- Ba2CrNbO6 (space group Fm-3m): rSCAN (remark: not the ground state) conventional cell volume 520.7 Å³, number of formula units Z 4
- MnZn5Sn5SiSb3As9 (space group P1): r2SCANh conventional cell volume 627.8 Å³, number of formula units Z 1
- CsAuO2 (space group I4_1/amd): r2SCAN conventional cell volume (Z = 8) 857.3 Å³, volume per atom 26.79 Å³
- YTeS (space group Cm): PBEsol conventional cell volume (Z = 4) 330.4 Å³
- WAl3 (space group P4/mmm): LDA conventional cell volume (4 atoms) 60.90 Å³, volume per atom 15.23 Å³
- hexagonal delafossite ScCuO2: PET-MAD-S 1.6 (machine-learned potential) conventional cell volume 101.6 Å³, number of formula units Z 2
- AgGaS2 (space group I4/mcm): r2SCAN conventional cell volume 308.8 Å³, number of formula units Z 4
- NbWMo2 (space group Fm-3m): revTPSS conventional cell volume (Z = 4) 256.5 Å³
- RbZn4Sb3O12 (space group R3): r2SCAN conventional cell volume (hexagonal axes, Z = 3) 757.8 Å³, volume per atom 12.63 Å³
- HgHfSe2 (space group P-3m1): r2SCAN+rVV10 conventional cell volume 315.8 Å³, number of formula units Z 3, volume per atom 26.32 Å³
- AgZn2AlSe4 (space group I-4): r2SCAN+rVV10 conventional cell volume 373.3 Å³, number of atoms in the cell 16
- cubic Y2O3: revPBE+D3 conventional cell volume (Z = 16) 1191 Å³
- GaNbF8 (space group Cmmm): r2SCAN+D3(BJ) (remark: doubtful: two programs disagree under rev-vdW-DF2) conventional cell volume (20 atoms) 243.7 Å³, volume per atom 12.18 Å³
- V2MoO6 (space group P4_2/mnm): PBEsol conventional cell volume (18 atoms) 178.9 Å³
- cubic BaTiO3 (space group Pm-3m): r2SCAN+D4 conventional cell volume (5 atoms) 63.35 Å³
- Ag3In2BiO6 (space group C2/m): PBE+D3 conventional cell volume 394.7 Å³, number of atoms in the cell 24